cubic Co<sub>7</sub>NiSi<sub>16</sub> (Fm-3m, cubic), neutral missing Si atom (v<sub>Si</sub>), 32f (0.12, 0.12, 0.12), under silicon-rich growth conditions | DFT-r2SCAN | unrelaxed formation energy: 2.61 eV | change of net moment: 0.0 μB
cubic Mg<sub>6</sub>SnO<sub>8</sub> (Fm-3m, cubic), neutral missing Mg atom (v<sub>Mg</sub>), Mg-rich | DFT-r2SCAN | unrelaxed formation energy: 10.46 eV
cubic BaPdSi (P2<sub>1</sub>3, cubic), neutral missing Ba atom (v<sub>Ba</sub>), Ba-rich | DFT-r2SCAN | unrelaxed formation energy: 3.51 eV | change of net moment: 0.0 μB
hexagonal SrScSi<sub>4</sub>N<sub>7</sub> (P6<sub>3</sub>mc, hexagonal), neutral missing Sc atom (v<sub>Sc</sub>), Sc-rich | DFT-r2SCAN | unrelaxed formation energy: 13.71 eV
SiAsSe3 (R-3), neutral Se vacancy, Se-rich | r2SCAN+rVV10 | unrelaxed formation energy: 2.44 eV | change of net moment: 0.0 μB
tetragonal Mo<sub>2</sub>Ni<sub>9</sub>Zn (P4/mmm, tetragonal), neutral missing Ni atom (v<sub>Ni</sub>), Wyckoff position 1c at (0.5, 0.5, 0), Ni-rich limit | DFT-r2SCAN | unrelaxed formation energy: 1.39 eV
rhombohedral Ti<sub>4</sub>C<sub>3</sub>N (R-3m, rhombohedral), neutral missing C atom (v<sub>C</sub>), Wyckoff 3a, (x, y, z) = (0, 0, 0), C-rich chemical potentials | DFT-r2SCAN | unrelaxed formation energy: 1.73 eV | change of net moment: 0.0 μB
cubic Ti<sub>3</sub>MoN<sub>4</sub> (Pm-3m, cubic), neutral missing Mo atom (v<sub>Mo</sub>), Mo-rich | DFT-r2SCAN (remark: Another defect let the crystal relax to a form that is 8 meV per atom lower, so the crystal may be unstable, though in a metal so small a gain may come from the sampling of k-points) | unrelaxed formation energy: -0.16 eV | change of net moment: 0.0 μB
ScInO3 (R-3), neutral O vacancy, O-rich | DFT-r2SCAN | unrelaxed formation energy: 5.64 eV | change of net moment: 0.0 μB
tetragonal Ni<sub>2</sub>Rh<sub>4</sub>Sn<sub>2</sub>B (I4/mmm, tetragonal), neutral missing Sn atom (v<sub>Sn</sub>), Sn-rich | DFT-r2SCAN | unrelaxed formation energy: 3.56 eV
chalcopyrite CdSiP<sub>2</sub>, neutral missing P atom (v<sub>P</sub>), P-rich | DFT-r2SCAN | unrelaxed formation energy: 3.35 eV | change of net moment: 1 μB
V3S (I-42m), neutral S vacancy, S-rich | DFT-r2SCAN | unrelaxed formation energy: 4.64 eV | change of net moment: 0.0 μB
Mg2SnSiN4 (I-42m), neutral N vacancy, N-rich | DFT-r2SCAN | unrelaxed formation energy: 3.67 eV | change of net moment: 1 μB
monoclinic CuMgF<sub>5</sub> (C2/c, monoclinic), neutral missing Cu atom (v<sub>Cu</sub>), Cu-rich | DFT-r2SCAN | unrelaxed formation energy: 10.00 eV | change of net moment: 1 μB
monoclinic Zr<sub>4</sub>PSe<sub>5</sub> (C2/m, monoclinic), neutral missing Zr atom (v<sub>Zr</sub>), 4i site at (0.5, 0, 0.77), Zr-rich conditions | DFT-r2SCAN | unrelaxed formation energy: 3.74 eV | change of net moment: 0.0 μB
AgScP2S6 (P-31c), neutral S vacancy, S-rich | r2SCAN+rVV10 | unrelaxed formation energy: 2.06 eV | change of net moment: 0.0 μB
tetragonal Hf<sub>2</sub>Au (I4/mmm, tetragonal), neutral missing Hf atom (v<sub>Hf</sub>), Hf-rich | DFT-r2SCAN | unrelaxed formation energy: 3.72 eV
cubic PdAsS (P2<sub>1</sub>3, cubic), neutral missing S atom (v<sub>S</sub>), S-rich | DFT-r2SCAN | unrelaxed formation energy: 1.91 eV | change of net moment: 0.0 μB
tetragonal Fe<sub>5</sub>Si<sub>2</sub>B (I4/mcm, tetragonal), neutral missing Si atom (v<sub>Si</sub>), Si-rich | DFT-r2SCAN (remark: ends as Fe on Si's site beside a vacancy of Fe) | unrelaxed formation energy: 2.60 eV | change of net moment: 1.7 μB
Ba2AlSn2 (C2/m), neutral Al vacancy, Al-rich | DFT-r2SCAN (remark: ends as Sn on Al's site beside a vacancy of Sn) | unrelaxed formation energy: 1.00 eV
nevskite (BiSe), neutral missing Bi atom (v<sub>Bi</sub>), 2d (1/3, 2/3, z) with z = 0.28, Bi-rich chemical potentials | r2SCAN+rVV10 | unrelaxed formation energy: 1.78 eV
hexagonal K<sub>3</sub>Bi (P6<sub>3</sub>/mmc, hexagonal), neutral missing Bi atom (v<sub>Bi</sub>), Bi-rich | r2SCAN+rVV10 | unrelaxed formation energy: 2.64 eV
tetragonal Ca<sub>2</sub>CuFeO<sub>3</sub>S (P4/nmm, tetragonal), neutral missing Cu atom (v<sub>Cu</sub>), Cu-rich | DFT-r2SCAN | unrelaxed formation energy: 0.24 eV
triclinic Sr<sub>7</sub>Ir<sub>4</sub>O<sub>19</sub> (P-1, triclinic), neutral missing O atom (v<sub>O</sub>), 2i site at (0.18, 0.4, 0.11), O-rich conditions | DFT-r2SCAN | unrelaxed formation energy: 2.97 eV | change of net moment: 0.0 μB